We ran Boltzmann equation in PET-OMat, on a structure that the potential relaxed and DFT didn't, with Lu's mass set to 150.4 on Sm3LuO6 (Ia-3) (temperature: 300, mass of: Lu, mass: 150.4) and found that its average lattice thermal conductivity at 300 K from the Boltzmann transport equation (machine-learned potential, mass of one element changed) is 8.49 W/m-K, its largest eigenvalue of the κl tensor at 300 K (Peierls–Boltzmann equation, machine-learned force field, mass of one species rescaled) is 8.49 W/m-K, its lattice thermal conductivity along the least conductive direction at 300 K (BTE, machine-learned potential, atomic mass of one element changed) is 8.49 W/m-K, its lattice thermal conductivity anisotropy ratio κ_max/κ_min at 300 K (BTE, machine-learned potential, one element's mass changed) is 1.00, its average κL at 300 K without isotope scattering (MLIP, BTE, one element's mass altered) is 8.57 W/m-K and its mean relative phonon linewidth at 300 K (BTE, machine-learning potential, one element's mass changed) is 2.00 %.